DFT results

[r2SCAN] Nb5In2Si in I4/mcm, tetragonal: cell volume V = 580.8 Å³, number of formula units Z = 4, volume per atom = 18.15 Å³
[r2SCAN] ZrNb2C2 in Fddd, orthorhombic: unit cell volume = 1114 Å³, number of formula units Z = 16
[MACE-MPA-0 (machine-learned potential)] Ta3MoSi2C2 in P3m1: volume of the conventional unit cell = 107.0 Å³, number of atoms in the cell = 8
[r2SCAN] Y2Au3Ge in Pmm2, orthorhombic: unit-cell volume (6 atoms) = 127.1 Å³, volume per atom = 21.19 Å³